Computed values

r²SCAN run on BaCaPd2As2 (P-3m1) finished: atomic volume = 23.7 Å³/atom
r2SCAN+rVV10 run on Ba3SnP3 (P21/c), at 600 K finished: a-axis lattice thermal conductivity of a single 100 nm grain = 0.40 W m⁻¹ K⁻¹, intragrain lattice thermal conductivity along b for a grain size of 100 nm = 0.39 W m⁻¹ K⁻¹, c-axis κph within one 100 nm crystallite = 0.48 W m⁻¹ K⁻¹
r2SCAN with spin–orbit coupling run on C6H10N20O6 (#2) finished: magnitude of the valence-band spin splitting = 0.00 meV, spin-splitting parameter α of the valence band = 0.00 eV Å, SOC-induced conduction-band spin splitting = 0.00 meV, SOC-induced spin-splitting parameter α (conduction band) = 0.00 eV Å
r2SCAN with spin–orbit coupling run on CsOsC3O3Cl3 (P21/c) finished: r2SCAN-calculated gap including spin-orbit effects = 4.00 eV